With revTPSS, we obtain for Cu4 In1 Zr1 in F$\bar{4}$3m a cell volume of 344.1 Å³ and a number of atoms in the cell of 24. Calculations on MoMnFeAl in P4mm with MACE-MPA-0 (machine-learned potential) yield a cell volume (4 atoms) of 51.01 Å³. With r²SCAN+rVV10, we obtain for As1 In6 N1 P4 in R3 a cell volume (hexagonal axes, 36 atoms) of 857.1 Å³. Calculations on Al3 As3 B1 Sb1 in Amm2 with SevenNet-0 (machine-learned potential) yield a volume of the conventional unit cell of 353.7 Å³ and a number of formula units Z of 2. With DFT-PBEsol, we obtain for ecandrewsite (zinc metatitanate) a cell volume V (hexagonal axes, Z = 6) of 307.0 Å³. Calculations on MnFeSnSb2(PO4)6 in R3 with r²SCAN+U yield a conventional cell volume (hexagonal axes, 105 atoms) of 1345 Å³. With DFT-PBEsol, we obtain for As1 Au2 Ba2 Bi1 Pt2 Sb2 in Pm a volume of the conventional unit cell of 243.1 Å³ and a number of atoms in the cell of 10. With DFT-PBEsol, we obtain for C3 Si2 Ta3 Zr2 in R3m a volume of the unit cell (hexagonal axes) of 420.1 Å³ and a number of formula units Z of 3. With MACE-MPA-0 (machine-learned potential), we obtain for Ag4Al3 in Cm a unit-cell volume (14 atoms) of 236.0 Å³ and a volume per atom of 16.86 Å³. Calculations on B3 C5 K1 in Amm2 with DFT-PBEsol yield a unit-cell volume (Z = 2) of 253.7 Å³ and a volume per atom of 14.09 Å³. Calculations on Co1 Cu1 Pt2 in I$\bar{4}$m2 with DFT-PBEsol yield a cell volume (8 atoms) of 105.3 Å³. Calculations on Mo2 Nb1 Se8 Ti1 in Pmm2 with r²SCAN+rVV10 yield a volume of the unit cell (Z = 1) of 256.9 Å³.